DFT results

| Formula | Space group | Functional | Remark | Magnetic moment per formula unit [μB] |
|---|---|---|---|---|
| Zn2InGaO5 | P63/mmc | hybrid DFT (HSE06) | - | 0.00 |
| LiCaH3 | Pnma | DFT (r2SCAN) | - | 0.00 |
| MnGa | Pm-3m | v2-sregTM | another spin order may be lower | 3.16 |
| Pr4Mn8GeSi3C4 | Pmm2 | DFT (r2SCAN) | 4f moments left out | 0.02 |
| Pd2GaSn3 | R-3m | DFT (r2SCAN) | - | 0.00 |
| NiAsO2 | P2/c | DFT (r2SCAN) | - | 0.00 |
| K3SbO3 | R3m | r²SCAN+rVV10 | - | 0.00 |
| CsAl2OF5 | Imma | hybrid DFT (HSE06) | - | 0.00 |
| Ru6CuIr2Co6 | Cm | GAM | not the ground state | 12.23 |
| Sc4HfN5 | C2/m | DFT (r2SCAN) | - | 0.00 |
| Sr2Y2Se5 | Pnma | r²SCAN+rVV10 | - | 0.00 |
| CaCoCrVSe6 | P1 | DFT (r2SCAN) | the magnetic order is undecided | 5.0 |
| Ca6Cu22Cd | Fm-3m | DFT (r2SCAN) | - | 0.00 |
| ZrW2 | Fd-3m | DFT (r2SCAN) | - | 0.00 |
| Zr2Ta3Si4 | P2_1/c | r²SCAN+rVV10 | - | 0.00 |
| Lu3BiMo2O12 | P2 | r²SCAN+U | - | 0.00 |
| Th3HfO8 | I-42m | DFT (r2SCAN) | - | 0.00 |
| LaIO4 | Cc | r²SCAN+rVV10 | - | 0.00 |
| AgCrS2 | R3m | r²SCAN+rVV10 | other calculations of this phase find no net moment | 3.0 |
| LaIrC2 | P4_1 | DFT (r2SCAN) | - | 0.00 |
| As3PTe2S3 | P2_1/m | r²SCAN+D4 | - | 0.00 |
| Ca2La3Ge5 | P-1 | DFT (r2SCAN) | - | 0.00 |
| LaFeNi4 | P-6m2 | WC | - | 3.83 |
| Sc2Mg3Cd3 | P-4m2 | DFT (r2SCAN) | - | 0.00 |